{"formula": "AsS", "sg": "C2/c", "experimental value": "formation enthalpy -31 kJ/mol, or -0.161 eV/atom (β, 298.15 K)", "xc": "mBEEF", "remark": "doubtful: it includes the strain energy of another functional's geometry", "energy of formation [eV/atom]": -0.2}
{"formula": "Al1 Co2 Ge2 Mn2 Si1 Sr1", "sg": "P4mm", "xc": "DFT-r2SCAN", "energy of formation [eV/atom]": -0.3}
{"formula": "Rb2BrClF8", "sg": "Immm", "xc": "DFT-r2SCAN", "energy of formation [eV/atom]": -1.6}
{"formula": "Al1 Fe2 W1", "sg": "Fm-3m", "xc": "DFT-r2SCAN", "energy of formation [eV/atom]": -0.1}
{"formula": "Fe3 Ge1 Mn2", "sg": "P4332", "xc": "DFT-r2SCAN", "energy of formation [eV/atom]": 0.0}
{"formula": "Sc3GeSe2", "sg": "Immm", "xc": "DFT (LDA)", "energy of formation [eV/atom]": -1.5}
{"formula": "rock-salt scandium(III) nitride", "experimental value": "formation enthalpy -297.9 kJ/mol, or -1.544 eV/atom (NaCl type, 298 K)", "xc": "LAK", "energy of formation [eV/atom]": -2.1}
{"formula": "As4 Ca3 Ge1", "sg": "Pnma", "xc": "r2SCAN+rVV10", "energy of formation [eV/atom]": -0.9}
{"formula": "Cu1 Ni1 Sb2", "sg": "P-3m1", "xc": "DFT-r2SCAN", "energy of formation [eV/atom]": -0.1}
{"formula": "ZnGeAs0.75P1.25", "sg": "I-42d", "case": "random alloy", "xc": "DFT-r2SCAN", "energy of formation [eV/atom]": -0.3}
{"formula": "As2 O2 Pu3", "sg": "C2/m", "xc": "DFT-r2SCAN", "energy of formation [eV/atom]": -2.3}
{"formula": "Er1 P1 Pt1", "sg": "F-43m", "xc": "DFT-PBEsol", "energy of formation [eV/atom]": -1.0}
{"formula": "Sc5Ga2", "sg": "Ibam", "xc": "DFT-r2SCAN", "energy of formation [eV/atom]": -0.4}
{"formula": "B11 Li6 O22 Rb5", "sg": "C2", "xc": "LAK", "energy of formation [eV/atom]": -2.5}
{"formula": "BaMg9Al3", "sg": "C2/m", "xc": "DFT-r2SCAN", "energy of formation [eV/atom]": -0.1}
{"formula": "C4 Rh1 Sc3", "sg": "Immm", "xc": "DFT-r2SCAN", "energy of formation [eV/atom]": -0.6}